First-principles data

At the r²SCAN+rVV10 level, RbMgScCl6 (space group P-31c, trigonal) shows an energy above the hull (EAH) of 15 meV per atom, a cohesive energy per atom of 4.03 eV atom⁻¹ and a crystal density of 2.34 g/cm^3. According to DFT (r2SCAN), Li3TlRh2O6 (space group C2/m, monoclinic) has an energy above the hull (EAH) of 48 meV per atom, a cohesive energy per atom of 4.25 eV atom⁻¹, a crystal density of 7.06 g/cm^3 and a formation enthalpy with spin-orbit coupling of -1.351 eV atom⁻¹. At the r²SCAN+rVV10 level, Rb3PbCl5 (space group Pnma, orthorhombic) shows an energy above the hull (EAH) of 0.0 meV per atom, a cohesive energy per atom of 3.38 eV atom⁻¹, a crystal density of 3.84 g/cm^3 and a formation enthalpy with spin-orbit coupling of -1.998 eV atom⁻¹. At the r²SCAN+rVV10 level, C8H9N3 (space group P2_1/c, monoclinic) shows an energy above the hull (EAH) of 157 meV per atom, a cohesive energy per atom of 4.92 eV atom⁻¹ and a crystal density of 1.39 g/cm^3. According to DFT (r2SCAN), Mg2(PO4)Cl (space group Pna2_1, orthorhombic) has an energy above the hull (EAH) of 3 meV per atom, a cohesive energy per atom of 5.16 eV atom⁻¹ and a crystal density of 2.85 g/cm^3. According to r²SCAN+rVV10, Fr4VS4 (space group P4_2/nmc, tetragonal) has an energy above the hull (EAH) of 0.0 meV per atom, a crystal density of 5.27 g/cm^3 and a formation enthalpy with spin-orbit coupling of -1.330 eV atom⁻¹. At the r²SCAN+U level, Tl2CuNiF6 (space group P4/mmm, tetragonal) shows an energy above the hull (EAH) of 27 meV per atom, a crystal density of 7.77 g/cm^3 and a formation enthalpy with spin-orbit coupling of -1.983 eV atom⁻¹. According to DFT (r2SCAN), BaAl2P2 (space group P2_1/m, monoclinic) has an energy above the hull (EAH) of 55 meV per atom, a cohesive energy per atom of 4.07 eV atom⁻¹ and a crystal density of 3.47 g/cm^3.